Simulation summary

r²SCAN+rVV10 predicts that C12H8IN3 (P-1) has an electron effective mass of 7.30 electron masses. r2SCAN meta-GGA gives Ba2OTe (P4/nmm) (+4.5% shear strain between [001] and [100]) a lowest optical phonon at the zone centre (negative if imaginary) of 36.65 cm⁻¹, a mean electronic relative permittivity of 4.843 and a long-wavelength refractive index (mean over directions) of 2.201. r²SCAN+rVV10 with HSE06 band edges gives RbBr (110) on a Bi2MgO6 (110) substrate, fit 2 a valence offset (film less substrate) of -0.157 eV and a conduction offset (film less substrate) of 4.13 eV. r2SCAN meta-GGA gives MgRhZn (Imma) a unscreened plasma energy of free electrons of 5.40 eV, a least unscreened plasma energy over polarisations of 3.65 eV, a lowest plasmon of 11.99 eV, a plasmonic quality −ε1/ε2 at 633 nm of 0.43, a sunlight absorbed by an opaque piece of 39 % and a daylight through a 10 nm film of 37 %. GGA-PBEsol gives the Y2Pd2Al (101) surface (P4/mbm) (11.7 Å film) a work function of 3.27 eV. r2SCAN meta-GGA predicts that Ba2AgZnSn2 (P-6m2) has a width of hyperbolic range of 0.17 eV and a mean interband ε2 from 800 to 2500 nm of 19. rev-vdW-DF2 predicts that La at the Zr position in ZrWMo2S8 (P3m1) (1 in 4) has a density of states within about 0.4 eV of the Fermi level of 0.118 states/eV per atom. r2SCAN meta-GGA predicts that AgIn4 (I4/m) has a unscreened plasma energy of free electrons of 8.91 eV, a least unscreened plasma energy over polarisations of 8.72 eV, a lowest plasmon of 11.08 eV, a plasmonic quality −ε1/ε2 at 633 nm of 2.2, a sunlight absorbed by an opaque piece of 12 % and a daylight through a 10 nm film of 15 %. r²SCAN-L gives W2RuAg (P4/mmm) a calculated band gap of 0.00 eV. r²SCAN+U predicts that Fr2KCeF6 (Fm-3m) has an energy above hull of 0.0 meV/atom and a density of 5.36 g/cm³. r²SCAN+rVV10 predicts that PtSeS (P2_1/m) (at 300 K) has a frequency below which heat is carried (50%) of 72 cm-1 and a frequency below which heat is carried (90%) of 125 cm-1. r2SCAN meta-GGA gives Nb2Fe3Ir (R-3m) an electrons per atom (filled shells, Nb 4d) of 4.3, a band centre from the Fermi level (filled shells, Nb 4d) of -2.50 eV, an electrons per atom (filled shells, Fe 3d) of 6.7, a band centre from the Fermi level (filled shells, Fe 3d) of -3.05 eV, an electrons per atom (filled shells, Ir 5d) of 7.9 and a band centre from the Fermi level (filled shells, Ir 5d) of -4.06 eV. r²SCAN+rVV10 shifted to the HSE06 gap predicts that GeSeS (Pmm2) has a refractive index at 589 nm (along a) of 2.45, a refractive index at 589 nm (along b) of 2.87 and a refractive index at 589 nm (along c) of 2.73. r²SCAN+U gives ZnFeSi4O10 (P4/ncc) an energy above hull of 60 meV/atom and a density of 3.38 g/cm³. r2SCAN meta-GGA predicts that Pr2SiO4(CN2) (P-1) has an electron Frohlich coupling of 3.62, an electron polaron binding of 205 meV, an electron polaron mass of 3.0 m_e, a hole Frohlich coupling of 4.62, a hole polaron binding of 263 meV and a mean longitudinal polar phonon of 54 meV. r²SCAN with HSE06 band edges gives S at the P position in Ag2Cd3P10 (R3m) (site 9b at 0.18 0.82 0.24) an emission width at 300 K (hole capture at charge 0) of 0.35 eV. r²SCAN+U gives Ca3BiMn4O12 (Pm) a states at Fermi level with spin-orbit coupling of 0.12 per eV per atom. GGA-PBEsol predicts that In5NP3As (R3m) has a lowest optical phonon at the zone centre (negative if imaginary) of 32.55 cm⁻¹. r2SCAN meta-GGA predicts that TiNiRuRh (Pmmm) has a nearest neighbours (Ni–Rh) of 2.61 Å and a nearest neighbours (Ti–Ru) of 2.61 Å. PET-OMat-S (machine-learned potential) gives Ba2TiGeO6 (Fm-3m) a lowest optical phonon at the zone centre (negative if imaginary) of 104.9 cm⁻¹. r2SCAN meta-GGA gives NbPd6Te (P4/mmm) a field gradient Vzz (Nb) of 0.54 ×10²¹ V/m², a field gradient's asymmetry (Nb) of 0.00, a quadrupole coupling size (Nb) of 4.14 MHz, a highest NQR line (Nb) of 0.690 MHz, a field gradient Vzz (Te) of -2.13 ×10²¹ V/m² and a field gradient's asymmetry (Te) of 0.00. r2SCAN meta-GGA gives Tb3Al (Pm-3m) a states at the Fermi level of 0.96 per eV per atom. r²SCAN with HSE06 band edges predicts that Mg at the Sc position in ScAlTeO6 (P-31c) (in the growth that favours it most) (remark: further charges may be stable) has a formation energy with Fermi level at valence band top (charge 0) of 1.73 eV and a formation energy with Fermi level at valence band top (charge -1) of 3.02 eV. r2SCAN meta-GGA predicts that CaPt5Si3 (Cmcm) has a permittivity at 633 nm (ε1) of 1.4 and a permittivity at 633 nm (ε2) of 19.